{"formula": "Ti₂GeSi", "sg": "P2₁/m", "xc": "r2SCAN", "first moment of the normalized titanium partial phonon density of states [1/cm]": 239, "first moment of the normalized germanium partial phonon density of states [1/cm]": 193, "first moment of the normalized silicon partial phonon density of states [1/cm]": 341}
{"formula": "Ag₂SnTe₂Se", "sg": "Cmc2₁", "xc": "r2SCAN+rVV10", "first moment of the normalized silver partial phonon density of states [1/cm]": 76, "first moment of the normalized tin partial phonon density of states [1/cm]": 127, "first moment of the normalized tellurium partial phonon density of states [1/cm]": 105, "first moment of the normalized selenium partial phonon density of states [1/cm]": 135}
{"formula": "C6H4Cl2CuN2S", "sg": "P21/m", "xc": "r2SCAN+rVV10", "first moment of the normalized copper partial phonon density of states [1/cm]": 169, "first moment of the normalized carbon partial phonon density of states [1/cm]": 861, "first moment of the normalized nitrogen partial phonon density of states [1/cm]": 683, "first moment of the normalized hydrogen partial phonon density of states [1/cm]": 1656, "first moment of the normalized sulfur partial phonon density of states [1/cm]": 358, "first moment of the normalized chlorine partial phonon density of states [1/cm]": 163}
{"formula": "K₄Y₃SbSe₈", "sg": "R3̄m", "xc": "r2SCAN+rVV10", "first moment of the normalized potassium partial phonon density of states [1/cm]": 124, "first moment of the normalized yttrium partial phonon density of states [1/cm]": 139, "first moment of the normalized antimony partial phonon density of states [1/cm]": 100, "first moment of the normalized selenium partial phonon density of states [1/cm]": 128}